Within r2SCAN, GdCdTiSbO7 (Imma) is found to have a magnetic moment per atom of 0.00 μB per atom.
Within HSE06+D3, GeSi9 (R3m) is found to have a magnetic moment per atom of 0.00 μB per atom.
BaYMnH6 (F-43m) was studied in HSEsol, where its magnetic moment per atom equals 0.00 μB per atom.
Within r2SCAN, tetragonal Ti₄GaSb (P4/mcc) is found to have a magnetic moment per atom of 0.00 μB per atom.